Computed values

| crystal | symmetry | method | result |
|---|---|---|---|
| AlPd<sub>2</sub>Zr<sub>2</sub> | C2/c, #15 | DFT (r2SCAN) | shear modulus 40.1 GPa; Young's modulus 110 GPa; Poisson ratio 0.37; density 7.76 g/cm³; hydrostatic bulk modulus 143 GPa; universal anisotropy index 0.84 |
| Na3Co5O10 | Cm | hybrid DFT (HSE06) | calculated least direct gap 2.71 eV |
| 2H-BaNiO3 | P63/mmc | r2SCAN+U | strongest infrared line 488 cm-1; strongest infrared line's intensity 1506 km/mol; total infrared intensity 2707 km/mol; highest polar longitudinal frequency 668 cm-1 |
| Ta<sub>2</sub>BC | R-3m, #166 | DFT (r2SCAN) | volume 12 Å³ per atom |